AGGS in I-4, no. 82
functional: AMSET without the carriers' screening of phonons (r2SCAN's bands fitted to HSE06's, with spin-orbit coupling)
AMSET-calculated hole mobility μ_h at 600 K: 2 cm²/Vs
AMSET power factor S²σ at optimal hole doping at 600 K: 6.6 μW/(cm K²)
S (AMSET, p = 10¹⁹ cm⁻³, T = 600 K): 587 uV/K
ZT_max (p-type, T = 600 K, κ_ph assumed): 0.34
AMSET-calculated p-type mobility at 600 K along the axis with the second-highest mobility: 2 cm²/Vs
Fröhlich scattering rate for holes in the pristine material at 600 K: 418.4 per ps

Cu2CdGeTeS3 in Cm, no. 8
functional: AMSET without the carriers' screening of phonons (r2SCAN's bands fitted to HSE06's, with spin-orbit coupling)
AMSET-calculated hole mobility μ_h at 600 K: 22 cm²/Vs
AMSET power factor S²σ at optimal hole doping at 600 K: 24.1 μW/(cm K²)
S (AMSET, p = 10¹⁹ cm⁻³, T = 600 K): 451 uV/K
ZT_max (p-type, T = 600 K, κ_ph assumed): 0.80
AMSET-calculated p-type mobility at 600 K along the axis with the second-highest mobility: 17 cm²/Vs
Fröhlich scattering rate for holes in the pristine material at 600 K: 94.5 per ps

ordered CdSe0.75S0.25 in Pmn2_1, no. 31
functional: AMSET without the carriers' screening of phonons (r2SCAN's bands fitted to HSE06's, with spin-orbit coupling)
AMSET-calculated hole mobility μ_h at 600 K: 7 cm²/Vs
AMSET power factor S²σ at optimal hole doping at 600 K: 6.2 μW/(cm K²)
S (AMSET, p = 10¹⁹ cm⁻³, T = 600 K): 420 uV/K
ZT_max (p-type, T = 600 K, κ_ph assumed): 0.29
AMSET-calculated p-type mobility at 600 K along the axis with the second-highest mobility: 7 cm²/Vs
Fröhlich scattering rate for holes in the pristine material at 600 K: 217.5 per ps

RaTaNbSe4 in Pbcm
functional: AMSET without the carriers' screening of phonons (r2SCAN's bands fitted to HSE06's, with spin-orbit coupling)
AMSET-calculated hole mobility μ_h at 600 K: 34 cm²/Vs
AMSET power factor S²σ at optimal hole doping at 600 K: 13.6 μW/(cm K²)
S (AMSET, p = 10¹⁹ cm⁻³, T = 600 K): 377 uV/K
ZT_max (p-type, T = 600 K, κ_ph assumed): 0.63
AMSET-calculated p-type mobility at 600 K along the axis with the second-highest mobility: 46 cm²/Vs
Fröhlich scattering rate for holes in the pristine material at 600 K: 96.3 per ps

Ag2Ga2TeS3 in C2, temperature: 600, bands: hse06, carriers: holes, doping: 19
functional: AMSET without the carriers' screening of phonons (r2SCAN's bands fitted to HSE06's, without spin-orbit coupling)
AMSET-calculated hole mobility μ_h at 600 K: 4 cm²/Vs
AMSET-calculated p-type mobility at 600 K along the axis with the second-highest mobility: 4 cm²/Vs
ratio of POP to total scattering rate for holes in the pristine crystal at T = 600 K: 88 %
Fröhlich scattering rate for holes in the pristine material at 600 K: 215.4 per ps
hole drift mobility μ computed using AMSET at a carrier density of 10¹⁹ cm⁻³ and 600 K: 4 cm²/Vs
AMSET-predicted p-type electrical conductivity at a carrier density of 10¹⁹ cm⁻³ and T = 600 K: 6 S/cm

ordered Hg0.2Zn0.8Se in R3m, no. 160
functional: AMSET without the carriers' screening of phonons (r2SCAN's bands fitted to HSE06's, with spin-orbit coupling)
AMSET-calculated hole mobility μ_h at 600 K: 12 cm²/Vs
AMSET power factor S²σ at optimal hole doping at 600 K: 2.7 μW/(cm K²)
S (AMSET, p = 10¹⁹ cm⁻³, T = 600 K): 310 uV/K
ZT_max (p-type, T = 600 K, κ_ph assumed): 0.12
AMSET-calculated p-type mobility at 600 K along the axis with the second-highest mobility: 18 cm²/Vs
Fröhlich scattering rate for holes in the pristine material at 600 K: 183.8 per ps